First-principles data

[r²SCAN+U, with HSE06's ε∞] Sr2Cu(OH)6 in P2_1/c, No. 14: highest phonon frequency at Γ with the non-analytical term correction = 3697 1/cm, birefringence in the static limit = 0.91